DFT results

* Rb2Cu2Mo3O12 in C2/c, #15: r2SCAN+U formation energy -1.80 eV/atom
* SrGe2Se3 in P-3m1, #164: SCAN formation energy -0.81 eV/atom
* K2TeBr4 in I4/mmm: r2SCAN+rVV10 formation energy -1.26 eV/atom
* VSi in P2_13, #198: DFT-LDA formation energy -0.52 eV/atom
* Mg2Al3B10 in P6/mmm, #191: MACE-MPA-0 (machine-learned potential) formation energy -0.15 eV/atom
* ScAg2 in Cmcm, #63: r²SCAN formation energy -0.19 eV/atom
* BSi2As in I-42d: PET-OMAD-S (machine-learned potential) formation energy -0.07 eV/atom
* CuAg2P in P-1, #2: r2SCAN+rVV10 formation energy 0.00 eV/atom